Computed values

CsLiNiF6 (F-43m, no. 216) by MACE-MPA-0 (machine-learned potential) => conventional cell volume (36 atoms) 664.3 Å³
MnAl2Ga (P42/mnm) by DFT (PBEsol) => conventional cell volume 253.8 Å³, number of atoms in the cell 16
HfSSe (P3m1, no. 156) by PET-OMat-S+D3(BJ) (machine-learned potential) => conventional cell volume (12 atoms) 274.6 Å³
CaMnSeO4 (P4/mmm, no. 123) by r2SCAN+U => conventional cell volume 237.4 Å³, number of atoms in the cell 14, volume per atom 16.96 Å³
Y2CoPt3Si4 (P-4m2) by r2SCAN meta-GGA => conventional cell volume (Z = 1) 166.4 Å³
Cu4O3 (I41/amd, no. 141) by DFT (PBEsol) => conventional cell volume 328.2 Å³, number of formula units Z 4
PdNiSi2 (Pm) by DFT (PBE) => conventional cell volume 220.0 Å³, number of formula units Z 4
anti-ReO3 Cu3N by DFT-LDA => conventional cell volume 52.70 Å³, number of atoms in the cell 4